crystal, symmetry, case, functional, result
C11H12Cl4CuN2, "C2/c, No. 15", -, r2SCAN+rVV10, minimum H–C interatomic distance 1.08 Å; minimum N–C interatomic distance 1.35 Å; minimum Cu–Cl interatomic distance 2.25 Å
Rb2IrBrCl5, "I4mm, No. 107", -, r2SCAN+rVV10, magnetization M 0.11 Bohr magnetons per atom
HfMoSi, Pnma, -, r²SCAN, minimum Mo–Si interatomic distance 2.50 Å; minimum Hf–Si interatomic distance 2.73 Å
ottemannite tin sesquisulfide, -, "N-for-S substitution (NS), 4c site (0.02, 0.25, 0.39)", HSE06, full width at half maximum of the emission band at 300 K for electron capture at charge 0 0.38 eV
MnSbSe4, "C2/m, No. 12", -, HSE06, calculated Eg 0.00 eV
FrNaPo, "P4/nmm, No. 129", -, r2SCAN+rVV10 shifted to the HSE06 gap, calculated onset–gap separation (E_onset − E_gap) 0.15 eV; direct absorption edge (α = 10 μm⁻¹) 2.99 eV; direct optical absorption coefficient α at λ = 589 nm 3.3 per μm; maximum theoretical PV efficiency for a 0.5-micrometer-thick absorber (direct absorption only) 22.1 %
Y4S3O4, Amm2, at 1.5 GPa, PBEsol, electron effective mass m* 0.33 mₑ
palladium ditelluride, "Pa-3, No. 205", -, r²SCAN, interband ε2 at 0.5 eV 77; interband ε2 at 0.75 eV 37; interband ε2 at 1 eV 26; interband ε2 at 1.25 eV 32; interband ε2 at 1.5 eV 26; interband ε2 at 2 eV 17